First-principles data

Compound, Space group, Method, Estimated depth of Ce³⁺'s 5d level below the conduction band [eV]
orthorhombic BaCaSiO₄, "Pnma, No. 62", "PBEsol, at the ground state's structure", 1.13